Calculated properties

Q: What does r²SCAN + spin-orbit coupling give for monoclinic Sr$_{2}$MgBr$_{6}$ (strontium magnesium bromide) (space group P2$_{1}$/c)?
A: The VB spin splitting is 0.00 meV, the coefficient α of the SOC-induced valence-band spin splitting is 0.00 eV Å, the SOC-induced conduction-band spin splitting is 0.00 meV and the conduction band spin splitting parameter α$_{c}$ is 0.00 eV Å.